DFT results

| compound | symmetry | case | functional | result |
|---|---|---|---|---|
| LiRaI3 | Cmcm | temperature: 300 | self-consistent phonons (a learned potential corrected by PBEsol, on DFT's structure as the potential relaxed it when warm) | vibrational free energy at 300 K by SCPH in a potential corrected to PBEsol -80.8 meV per atom; vibrational entropy at 300 K by SCPH in a potential corrected to PBEsol 255.0 J/(mol K) |
| Sc2O2Se | P-3m1 | temperature: 300 | self-consistent phonons (a learned potential corrected by PBEsol, on DFT's structure as the potential relaxed it when warm) | vibrational free energy at 300 K by SCPH in a potential corrected to PBEsol 26.4 meV per atom; vibrational entropy at 300 K by SCPH in a potential corrected to PBEsol 106.5 J/(mol K); temperature from which it is stable by SCPH in a potential corrected to PBEsol 0.0 K |
| Zr2O2SeS | P4mm | temperature: 300 | self-consistent phonons (a learned potential corrected by PBEsol, on DFT's structure as the potential relaxed it when warm) | vibrational free energy at 300 K by SCPH in a potential corrected to PBEsol 23.5 meV per atom; vibrational entropy at 300 K by SCPH in a potential corrected to PBEsol 132.0 J/(mol K); temperature from which it is stable by SCPH in a potential corrected to PBEsol 0.0 K |
| Cd4CsP3 | P4/mmm | temperature: 300 | self-consistent phonons (a learned potential corrected by PBEsol, on DFT's structure as the potential relaxed it when warm) | vibrational free energy at 300 K by SCPH in a potential corrected to PBEsol -50.3 meV per atom; vibrational entropy at 300 K by SCPH in a potential corrected to PBEsol 337.6 J/(mol K); temperature from which it is stable by SCPH in a potential corrected to PBEsol 0.0 K |